Mg2P2Se6 in R-3, positive charge carriers (holes) / r2SCAN with spin–orbit coupling / Seebeck coefficient at 600 K (doping 1e+18 per cm³) 686 μV/K / Seebeck coefficient at 600 K (doping 1e+19 per cm³) 488 μV/K / Seebeck coefficient at 600 K (doping 1e+20 per cm³) 290 μV/K / Seebeck coefficient at 600 K (doping 1e+21 per cm³) 101 μV/K
disodium cyanamide (Na2CN2) in C2/m, positive charge carriers (holes) / HSE06 with spin–orbit coupling / Seebeck coefficient at 600 K (doping 1e+18 per cm³) 852 μV/K / Seebeck coefficient at 600 K (doping 1e+19 per cm³) 654 μV/K / Seebeck coefficient at 600 K (doping 1e+20 per cm³) 456 μV/K / Seebeck coefficient at 600 K (doping 1e+21 per cm³) 266 μV/K